Calculated properties

formula & symmetry & system & experiment & functional & remark & result \\
\hline
layered perovskite Ca$_3$Ti$_2$O$_7$ & - & nickel replacing titanium (Ni$_\text{Ti}$) & - & r²SCAN with HSE06 band edges & - & (+3/+2) triple donor level above the valence band 0.24 eV; (+3/+2) triple donor level below the conduction band 3.82 eV; (+2/0) transition level above the valence band 0.54 eV; (+2/0) transition level below the conduction band 3.53 eV; (0/-1) acceptor level above the valence band 1.98 eV; (0/-1) acceptor level below the conduction band 2.08 eV \\
wurtzite CdSe & P63mc & Cr on Cd's site & CdSe (P63mc): defect level above the valence band 0.64 eV (for Cr, single donor (0/+)) & DFT-HSE06 & - & (+1/0) donor level above the valence band 0.41 eV; (+1/0) donor level below the conduction band 1.17 eV \\
monoclinic HfO2 & P21/c & interstitial Mo & - & r²SCAN with HSE06 band edges & further charges may be stable & (+3/+2) triple donor level above the valence band 2.69 eV; (+3/+2) triple donor level below the conduction band 3.00 eV; (+2/+1) double donor level above the valence band 3.40 eV; (+2/+1) double donor level below the conduction band 2.29 eV; (+1/0) donor level above the valence band 4.25 eV; (+1/0) donor level below the conduction band 1.43 eV \\
HfZrO4 & Cmmm & W on Zr's site & - & DD-RSH-CAM & - & (+2/+1) double donor level above the valence band 3.35 eV; (+2/+1) double donor level below the conduction band 3.09 eV; (+1/0) donor level above the valence band 3.89 eV; (+1/0) donor level below the conduction band 2.56 eV; (0/-1) acceptor level above the valence band 4.44 eV; (0/-1) acceptor level below the conduction band 2.00 eV \\
scheelite-type BaWO$_4$ & I4$_1$/a, no. 88 & niobium replacing tungsten (Nb$_\text{W}$) & - & DD-RSH-CAM & further charges may be stable & (+1/-1) transition level above the valence band 3.07 eV; (+1/-1) transition level below the conduction band 5.20 eV \\
Ca$_3$SiO & Imma, no. 74 & fluorine replacing oxygen (F$_\text{O}$) & - & DFT-HSE06 & - & (+1/0) donor level above the valence band 0.59 eV; (+1/0) donor level below the conduction band 0.00 eV \\
Cu3TaTe4 & P-43m & interstitial Ta & - & DFT-HSE06 & - & (+2/+1) double donor level above the valence band 0.42 eV; (+2/+1) double donor level below the conduction band 1.30 eV; (+1/0) donor level above the valence band 1.17 eV; (+1/0) donor level below the conduction band 0.54 eV; (0/-1) acceptor level above the valence band 1.53 eV; (0/-1) acceptor level below the conduction band 0.19 eV \\
amorphous TiO2 & - & interstitial N, mean over sites & - & DFT-HSE06 & this method failed its lab check; a learned potential made the glass & (0/-3) transition level above the valence band 3.04 eV; (0/-3) transition level below the conduction band 1.20 eV \\
MgAgSb & I-4c2 & Ag on Mg's site & - & DD-RSH-CAM & - & (0/-1) acceptor level above the valence band 0.00 eV; (0/-1) acceptor level below the conduction band 0.15 eV \\
scheelite-type SrMoO$_4$ & - & interstitial molybdenum (Mo$_\text{i}$) & - & DFT-HSE06 & - & (+2/+1) double donor level above the valence band 2.99 eV; (+2/+1) double donor level below the conduction band 2.26 eV; (+1/0) donor level above the valence band 3.97 eV; (+1/0) donor level below the conduction band 1.27 eV \\
cubic Al3SmPb2O8 & Pn-3m & thallium on the lead site & - & DFT-HSE06 & The perfect crystal gains by a distortion that a defect or a carrier set off in another calculation, so it is probably unstable at 0 K, and these numbers are for the undistorted form; 4f levels left out & (+1/-1) transition level above the valence band 1.29 eV; (+1/-1) transition level below the conduction band 2.79 eV \\
MgCd$_3$Te$_4$ & P$\bar{4}$3m, no. 215 & hydrogen in an interstitial position (H$_\text{i}$) & - & DFT-HSE06 & - & (+1/-1) transition level above the valence band 1.31 eV; (+1/-1) transition level below the conduction band 0.69 eV \\
4H-SiC & - & tantalum in an interstitial position (Ta$_\text{i}$) & - & r²SCAN with HSE06 band edges & - & (+5/+4) transition level above the valence band 0.04 eV; (+5/+4) transition level below the conduction band 3.10 eV; (+4/+3) transition level above the valence band 0.37 eV; (+4/+3) transition level below the conduction band 2.77 eV; (+3/+2) triple donor level above the valence band 1.15 eV; (+3/+2) triple donor level below the conduction band 1.99 eV \\
Mg$_2$ZnP$_2$ & P3m1, no. 156 & europium replacing zinc (Eu$_\text{Zn}$) & - & r²SCAN with HSE06 band edges & - & (+1/0) donor level above the valence band 0.51 eV; (+1/0) donor level below the conduction band 1.14 eV \\
BaZn$_2$(AsO$_4$)$_2$ & P2$_1$/c, no. 14 & aluminum replacing zinc (Al$_\text{Zn}$), 4e site (0.08, 0.69, 0.06) & - & DD-RSH-CAM & - & (+1/-1) transition level above the valence band 6.68 eV; (+1/-1) transition level below the conduction band 1.17 eV \\
AgCdInSe3 & Cm & Se vacancy, site 2a at 0.5 0 0.25 & - & DFT-HSE06 & further charges may be stable & (+2/0) transition level above the valence band 0.28 eV; (+2/0) transition level below the conduction band 0.46 eV \\
orthorhombic MgSiN2 & Pna21 & interstitial Si & - & DFT-HSE06 & - & (0/-1) acceptor level above the valence band 4.06 eV; (0/-1) acceptor level below the conduction band 1.47 eV; (-1/-2) double acceptor level above the valence band 4.24 eV; (-1/-2) double acceptor level below the conduction band 1.30 eV \\
La2MgNiO6 & R-3 & Ca on La's site & - & r²SCAN with HSE06 band edges & - & (+1/0) donor level above the valence band 0.34 eV; (+1/0) donor level below the conduction band 2.33 eV; (0/-1) acceptor level above the valence band 0.38 eV; (0/-1) acceptor level below the conduction band 2.29 eV \\
cubic perovskite SrSiO$_3$ & - & chlorine replacing oxygen (Cl$_\text{O}$) & - & r²SCAN with HSE06 band edges & - & (+1/0) donor level above the valence band 4.70 eV; (+1/0) donor level below the conduction band 0.01 eV \\
CdGaAsS & R3m, no. 160 & magnesium replacing gallium (Mg$_\text{Ga}$) & - & r²SCAN with HSE06 band edges & - & (0/-1) acceptor level above the valence band 0.04 eV; (0/-1) acceptor level below the conduction band 1.35 eV \\
Ag$_4$HgGe$_2$S$_7$ & Cc, no. 9 & terbium replacing mercury (Tb$_\text{Hg}$) & - & DFT-HSE06 & 4f levels left out & (+1/0) donor level above the valence band 1.61 eV; (+1/0) donor level below the conduction band 0.01 eV \\
AgBiP$_2$S$_6$ & P$\bar{1}$, no. 2 & chlorine replacing sulfur (Cl$_\text{S}$), Wyckoff site 2i, x = 0.18, y = 0.82, z = 0.08 & - & DFT-HSE06 & - & (+1/-1) transition level above the valence band 1.54 eV; (+1/-1) transition level below the conduction band 0.37 eV \\
RbYS$_2$ & R$\bar{3}$m, no. 166 & interstitial rubidium (Rb$_\text{i}$) & - & DFT-HSE06 & - & (+1/0) donor level above the valence band 3.20 eV; (+1/0) donor level below the conduction band 0.07 eV \\
KSc$_2$F$_7$ & Cmmm, no. 65 & zinc replacing scandium (Zn$_\text{Sc}$) & - & DFT-HSE06 & further charges may be stable & (0/-1) acceptor level above the valence band 1.67 eV; (0/-1) acceptor level below the conduction band 6.67 eV \\
Hf$_3$ZrO$_8$ & P$\bar{1}$, no. 2 & hydrogen in an interstitial position (H$_\text{i}$) & - & DFT-HSE06 & - & (+1/-1) transition level above the valence band 3.97 eV; (+1/-1) transition level below the conduction band 1.54 eV \\
Zn$_5$Te$_4$S & Imm2, no. 44 & tellurium vacancy (V$_\text{Te}$), crystallographic site 4d, (x, y, z) = (0, 0.3, 0.29) & - & DD-RSH-CAM & - & (+2/0) transition level above the valence band 0.66 eV; (+2/0) transition level below the conduction band 1.70 eV; (0/-2) transition level above the valence band 1.91 eV; (0/-2) transition level below the conduction band 0.45 eV \\
Ga2GeTe & I-42d & F on Te's site & - & DD-RSH-CAM & - & (+1/-1) transition level above the valence band 0.61 eV; (+1/-1) transition level below the conduction band 0.65 eV \\
Li$_2$PdO$_2$ & Immm, no. 71 & interstitial palladium (Pd$_\text{i}$) & - & DFT-HSE06 & - & (-1/-2) double acceptor level above the valence band 2.89 eV; (-1/-2) double acceptor level below the conduction band 0.31 eV \\
Pb(OH)I & Pnma & S on O's site & - & DFT-HSE06 & - & (+2/0) transition level above the valence band 0.71 eV; (+2/0) transition level below the conduction band 2.97 eV; (0/-2) transition level above the valence band 3.14 eV; (0/-2) transition level below the conduction band 0.54 eV \\
C$_6$H$_5$Cu$_2$N$_5$ & P2$_1$/c, no. 14 & nitrogen vacancy (V$_\text{N}$), 4e site (0.36, 0.67, 0.88) & - & DD-RSH-CAM & - & (+1/0) donor level above the valence band 1.13 eV; (+1/0) donor level below the conduction band 3.75 eV; (0/-1) acceptor level above the valence band 3.61 eV; (0/-1) acceptor level below the conduction band 1.28 eV \\
cubic Sc$_2$O$_3$ & Ia$\bar{3}$, no. 206 & complex of silicon replacing scandium and a scandium vacancy (Si$_\text{Sc}$–V$_\text{Sc}$) & - & DFT-HSE06 & the host may rearrange around Si_Sc–v_Sc(+3); the host may rearrange around Si_Sc–v_Sc(+2) & (+3/+2) triple donor level above the valence band 0.57 eV; (+3/+2) triple donor level below the conduction band 5.13 eV \\
ScOCl & Pmmn, no. 59 & chlorine vacancy (V$_\text{Cl}$) & - & r²SCAN+rVV10 with HSE06 band edges & further charges may be stable & (+1/0) donor level above the valence band 4.49 eV; (+1/0) donor level below the conduction band 1.51 eV \\